Calculated properties

InRhF6 (R-3, No. 148) was studied in PET-MAD-S 1.6 (machine-learned potential), where its volume of the unit cell (hexagonal axes) equals 308.8 Å³ and its number of atoms in the cell equals 24.
Within r2SCAN meta-GGA, V7Cr (I4/mmm, No. 139) is found to have a volume of the unit cell (16 atoms) of 207.6 Å³.
Within r2SCAN meta-GGA, LiNi2Si (Fm-3m, No. 225) is found to have a volume of the unit cell of 165.1 Å³ and a number of formula units Z of 4.
Within r²SCAN+rVV10, BaPtSi3 (I4mm) is found to have a volume of the unit cell (Z = 2) of 195.3 Å³.
CoNiIn2 (P4/mmm, No. 123) was studied in PET-OMat-S (machine-learned potential), where its volume of the unit cell equals 61.90 Å³ and its number of atoms in the cell equals 4.
Ga4PAsSb2 (P3m1, No. 156) was studied in GGA-PBE, where its volume of the unit cell equals 209.7 Å³ and its number of formula units Z equals 1.
Within r2SCAN meta-GGA, Nb5Si3 (P63/mcm) is found to have a volume of the unit cell of 259.6 Å³ and a number of formula units Z of 2.
GaSb (I4/mmm, No. 139) was studied in r2SCAN meta-GGA, where its volume of the unit cell (Z = 4) equals 189.5 Å³ and its volume per atom equals 23.69 Å³.
Li2Ag4Se3 (P-3m1, No. 164) was studied in PBE+D3(BJ), where its volume of the unit cell equals 168.3 Å³ and its number of formula units Z equals 1.
Within HSE06 hybrid DFT, weberite Na2NiCrF7 is found to have a volume of the unit cell of 550.0 Å³ and a number of atoms in the cell of 44.
Within r²SCAN+rVV10, AgIn3Sb2Te2 (P-4m2) is found to have a volume of the unit cell (Z = 1) of 272.6 Å³.
Within r2SCAN meta-GGA, Ti3Fe2Cu (P4/mmm) is found to have a volume of the unit cell (6 atoms) of 82.08 Å³.